Simulation summary

formula & symmetry & case & method & share of the lattice thermal conductivity that is tunnelling between modes at 300 K by the Boltzmann equation in r2SCAN, with one element's mass changed [%] & share of the heat-carrying phonons' scattering that is by four-phonon collisions at 300 K by the Boltzmann equation in r2SCAN, with one element's mass changed [%] & free path beyond which half of the heat is carried at 300 K by the Boltzmann equation in r2SCAN, with one element's mass changed [nm] & lattice thermal conductivity along a at 300 K by the Boltzmann equation in r2SCAN, with one element's mass changed [W/(m K)] & lattice thermal conductivity along b at 300 K by the Boltzmann equation in r2SCAN, with one element's mass changed [W/(m K)] & lattice thermal conductivity along c at 300 K by the Boltzmann equation in r2SCAN, with one element's mass changed [W/(m K)] \\
\hline
chalcopyrite NaPN$_2$ & I-42d & temperature: 300, grain: 20, mass of: Na, mass: 6.9 & Boltzmann equation in r2SCAN, with Na's mass set to 6.9 & 1.36 & 7.8 & 70.4 & 30.59 & 30.59 & 25.95 \\
tetragonal AgCu$_2$TaSe$_4$ (silver copper tantalum selenide) & P-42m & temperature: 300, mass of: Ag, mass: 300.0 & Boltzmann equation in r2SCAN+rVV10, with Ag's mass set to 300 & 2.00 & 16.0 & 121.8 & 2.69 & 2.69 & 2.34 \\
triclinic Ba$_2$La$_2$MgZr$_3$O$_{12}$ & P1 & temperature: 300, mass of: Ba, mass: 87.6 & Boltzmann equation in r2SCAN, with Ba's mass set to 87.6 & 28.84 & 10.1 & 29.4 & 2.05 & 2.02 & 2.25 \\
hexagonal Ba$_3$GaN$_3$ (barium gallium nitride) & P6$_3$/m & temperature: 300, mass of: Ba, mass: 226.0 & Boltzmann equation in r2SCAN, with Ba's mass set to 226 & 8.45 & 9.7 & 22.5 & 1.75 & 1.75 & 3.10 \\